Calculated properties

[r²SCANh] Pb₂HfSrO₆ (P4mm): theoretical band-gap energy = 1.88 eV
[DFT (r2SCAN)] ZnAg₂RbF₅ (Immm): electric field gradient (EFG) Vzz at zinc nuclei = -0.94 ×10²¹ V/m², Zn-site field-gradient asymmetry parameter = 0.21, magnitude of the Zn quadrupole coupling constant = 2.77 MHz, highest NQR transition frequency for Zn = 0.822 MHz
[DFT (r2SCAN)] Mo₆ZrRb₈O₂₄ (C2/m), (11-1) surface, outermost layer a half-occupied layer of O, subsurface O: mean of the two principal surface stresses (tension positive) = -0.1 N/m
[DFT (PBEsol)] AlGa₂Mn₃ (Cmmm), applied [010]–[001] shear of +1.5%: total magnetic moment per atom = 1.18 μ_B/atom
[hybrid DFT (HSE06)] ZnCu₃F₈ (P1): max. abs. magnetic moment per Cu atom (within atomic spheres) = 0.83 μB
[hybrid DFT (HSE06)] SnTl₂S₃ (C2/m), cell and ions relaxed in r2SCAN+rVV10: theoretical band-gap energy = 1.42 eV; vs observed: band gap = 1.44 eV (monoclinic)
[DFT (r2SCAN)] Cu₂OF₂ (Ibam): total magnetic moment per atom = 0.40 μ_B/atom
[r²SCAN+U+rVV10] CoZn₂F₆ (P4₂/mnm): ΔHf = -2.51 eV atom⁻¹
[r²SCAN with HSE06 band edges] Al₃LiCs₂F₁₂ (R-3m), fluorine vacancy (V_F), 18h position, fractional coordinates 0.14, 0.86, 0.93: unpaired-electron count n_unp at a net charge of +1 = 0.00, unpaired-electron count n_unp at a net charge of 0 = 1, unpaired-electron count n_unp at a net charge of -1 = 0.00
[DFT (r2SCAN)] PtPd₂Mg₈ (Immm): bare plasma frequency ωpl = 5.30 eV, root-mean-square Fermi velocity = 8.29 ×10⁵ m/s, λ × ρ0 = 15.2 ×10⁻¹⁶ Ω m², minimum plasma frequency = 3.77 eV, max. plasma freq. = 6.11 eV, ρ × λ (best axis) = 11.9 ×10⁻¹⁶ Ω m²
[r²SCAN+U] Mn₇PrO₁₂ (C2/m): bare plasma frequency ωpl = 2.22 eV, root-mean-square Fermi velocity = 3.74 ×10⁵ m/s, λ × ρ0 = 40.7 ×10⁻¹⁶ Ω m², minimum plasma frequency = 1.90 eV, max. plasma freq. = 2.44 eV, ρ × λ (best axis) = 34.2 ×10⁻¹⁶ Ω m²
[DFT (r2SCAN)] Sc₃N₂ (P-3m1): interband ε2 at 0.5 eV = 12, interband ε2 at 0.75 eV = 16, interband ε2 at 1 eV = 16, interband ε2 at 1.25 eV = 21, interband ε2 at 1.5 eV = 15, interband ε2 at 2 eV = 9.5